Calculated properties

Within r²SCAN, MgFeIn4 (space group Pmma) is found to have a largest sphere-integrated spin magnetic moment of 2.44 μB.
NaBaAgSnS4 (space group I-4) was studied in r²SCAN, where its average volume per atom equals 25.8 Å^3/atom.
Within r²SCAN, Au3Al2RhS6 (space group C2/m) is found to have a formation energy per atom of -0.79 eV per atom.
Within r²SCAN, Ca1 O5 Si1 Ti1 (space group C2/c) is found to have a stiffness matrix element C11 of 208 GPa, a stiffness matrix element C12 of 80.6 GPa, a stiffness matrix element C13 of 65.4 GPa, a stiffness matrix element C22 of 331 GPa, a stiffness matrix element C23 of 91.3 GPa and a stiffness matrix element C33 of 257 GPa.
strontium yttrium zinc silicide (SrYZn2Si2) (space group P-3m1) was studied in GGA-PBEsol (remark: without LO-TO splitting), where its highest phonon wavenumber at q = 0 (without LO–TO splitting) equals 339 cm-1.
Within r²SCAN, Mg5NiPt4 intermetallic (space group P4/mmm) is found to have an electric field gradient asymmetry η at the nickel nucleus of 0.00.
V_Si-N_C in 4H-SiC (space group P63mc) was studied in r²SCAN (remark: N_C–v_Si can rearrange into a lower defect; v_Si can rearrange into a lower defect), where its pairing energy (N_C^{+} + V_Si^{0} -> (N_C–V_Si)^{+}, isolated defects minus complex) equals 0.60 eV, its pairing energy (N_C^{+} + V_Si^{-} -> (N_C–V_Si)^{0}, isolated defects minus complex) equals 1.67 eV, its pairing energy (N_C^{+} + V_Si^{2-} -> (N_C–V_Si)^{-}, isolated defects minus complex) equals 2.65 eV and its pairing energy (N_C^{+} + V_Si^{3-} -> (N_C–V_Si)^{2-}, isolated defects minus complex) equals 3.04 eV.
Within r2SCAN shifted to the HSE06 gap, calcium titanium fluoride (CaTiF6) (space group Fm-3m) is found to have a static refractive index n(0) of 1.43, an electronic dielectric constant of 2.06, a refractive index at a wavelength of 589 nm of 1.45, an Abbe number of 51, a direct absorption onset at α = 1 μm⁻¹ of 7.19 eV and a theoretical absorption edge offset above E_g of 0.12 eV.
Within r2SCAN + spin-orbit coupling, gallium molybdenum oxide (Ga2MoO6) (space group P42/mnm) (remark: The undoped crystal's own electrons and holes change the coefficient by 10 μV/K or more up to 10¹⁸ per cm³ at 900 K, and the second set's often at heavier doping and lower temperature too. Those values hang on the gap, and on giving electrons and holes the same relaxation time. r2SCAN usually makes a gap too narrow. HSE06 gives these bands a gap of 2.00 eV) is found to have a thermopower S (undoped, T = 600 K) of -387 μV/K and a thermopower S (undoped, T = 900 K) of -276 μV/K.
Ag2WS4 (space group I-42m) was studied in DD-r2SCANH, where its theoretical direct band gap equals 2.829 eV.
Be2 Br1 Cl3 (space group Cm) was studied in r2SCAN+rVV10, where its distance to the convex hull equals 14 meV per atom, its cohesion energy equals 3.75 eV per atom and its mass density equals 2.46 g/cc.
O2 Si1 (space group C2221) was studied in r²SCAN, where its largest longitudinal component of the piezoelectric stress tensor in any direction equals 0.04 C m⁻², its maximum longitudinal piezoelectric strain constant equals 0.7 pC/N, its maximum shear piezoelectric coefficient d equals 4.8 pC/N, its unsigned hydrostatic piezo coefficient d_h equals 0.0 pC/N, its maximum g_33 over all directions equals 19.3 mV m/N and its highest thickness coupling coefficient k_t² equals 0.1 %.
AgAuAs2O4 (space group Pm) was studied in HSE, where its theoretical band-gap energy equals 2.25 eV.
Within HSE, Ga_Al-Ca_Al in α-Al2O3 (space group R-3c) (remark: some electrons of Ca_Al–Ga_Al(-3) may be the host's own; shallow levels aren't counted) is found to have a min. stable charge state of -3 e.
Cu2HgGeTeSe3 (space group Cm) was studied in r2SCAN + spin-orbit coupling (remark: The undoped crystal's own electrons and holes change the coefficient by 10 μV/K or more up to 10¹⁹ per cm³ at 300 K, up to 10²⁰ at 600 K and up to 10²⁰ at 900 K, and the second set's often at heavier doping and lower temperature too. Those values, of which some even have their sign reversed, hang on the overlap, and on giving electrons and holes the same relaxation time. r2SCAN can close a real gap. HSE06 gives these bands a gap of 0.38 eV), where its thermopower S (undoped, T = 300 K) equals -45 μV/K, its thermopower S (undoped, T = 600 K) equals -52 μV/K and its thermopower S (undoped, T = 900 K) equals -54 μV/K.
hexagonal AuSn(10-10) on a tetragonal BaSrTi2O6(110) [perovskite (100)] substrate was studied in r2SCAN+rVV10 (remark: this method failed a lab check: work of separation), where its work of separation per unit area equals 0.723 J/m^2.
Ca2Rh2In3Sn (space group Cm) was studied in r²SCAN, where its EFG tensor eigenvalue V_zz for Sn equals 13.2 ×10²¹ V/m² and its electric field gradient asymmetry η at the tin nucleus equals 0.23.
Within HSE, Co1 O8 S2 (space group P1) is found to have a theoretical band-gap energy of 1.41 eV.
Within r²SCAN, AgRhSe2 (space group P63/mmc) is found to have a pressure coefficient of the band gap dE_g/dP of -21.9 meV/GPa, a theoretical change in band gap per unit volumetric strain of 1.67 eV, a theoretical volume deformation potential of the minimum direct band gap of 1.60 eV and an incompressibility K of 76.3 GPa.
vanadium nickel silicide (VNi9Si2) (space group P4/mmm) was studied in r²SCAN, where its average volume per atom equals 10.6 Å^3/atom.
Within r2SCAN+U, lutetium yttrium chromium oxide (LuYCr2O8) (space group F222) is found to have a formation energy per atom of -2.77 eV per atom.
Within r2SCAN+rVV10, lanthanum ruthenium iodide (La3RuI3) (space group P21/m) is found to have a colour parameter L* of 58, an a* of 1, a CIELAB yellow-blue coordinate b* of -5 and a C* value in CIELAB color space of 6.
cesium yttrium copper bromide (CsYCuBr5) (space group C2/c) was studied in r2SCAN+rVV10, where its E(VB) − E(VB−1) equals 0.00 eV.
TiTa5 (space group P21/m) was studied in HSEsol, where its density of states within about 0.4 eV of the Fermi energy equals 1.129 states/eV per atom.